Cl5KSnSr [C2/c, no. 15] by r2SCAN+rVV10 -> quadrupole coupling size (Sr) 37.6 MHz, highest NQR line (Sr) 5.88 MHz, field gradient Vzz (Sn) -9.86 ×10²¹ V/m², field gradient's asymmetry (Sn) 0.36
IrMo3Zn [Cmmm, no. 65] by DFT (r2SCAN) -> formation energy -0.05 eV per atom
BaSrPdGa [R3m] by r2SCAN+rVV10 -> field gradient Vzz (Ga) 7.21 ×10²¹ V/m², field gradient's asymmetry (Ga) 0.00, quadrupole coupling size (Ga) 29.8 MHz, highest NQR line (Ga) 14.9 MHz
YRhC2 [Amm2], -1% uniaxial strain along [010] by DFT (r2SCAN) -> longest distance from Rh to its first shell of neighbours 2.131 Å, mean transverse strain 0.406 %
BaCa2CoLa [P4/mmm, no. 123] by DFT (r2SCAN) -> electrons per atom (filled shells, Co 3d) 8.0, band centre from the Fermi level (filled shells, Co 3d) -1.53 eV
HgSSn [P3m1, no. 156], valence-band holes by HSE06 + spin-orbit coupling -> Seebeck coefficient at 600 K (doping 1e+18 per cm³) 515 μV/K, Seebeck coefficient at 600 K (doping 1e+19 per cm³) 395 μV/K, Seebeck coefficient at 600 K (doping 1e+20 per cm³) 201 μV/K, Seebeck coefficient at 600 K (doping 1e+21 per cm³) 56 μV/K
Br2O2Pb3 [Pnma, no. 62] by r2SCAN+rVV10 -> formation energy -1.26 eV per atom [experiment: formation enthalpy = -738.06 kJ/mol]
O6Ti2Zr [Cm, no. 8] by DFT (r2SCAN) (remark: signs depend on the cell's orientation) -> ions' part of the Pockels coefficient (r42) 8.36 pm/V, ions' part of the Pockels coefficient (r11) 5.04 pm/V, ions' part of the Pockels coefficient (r23) 4.33 pm/V, ions' part of the Pockels coefficient (r33) 4.87 pm/V, ions' part of the Pockels coefficient (r31) 2.31 pm/V, ions' part of the Pockels coefficient (r62) 1.89 pm/V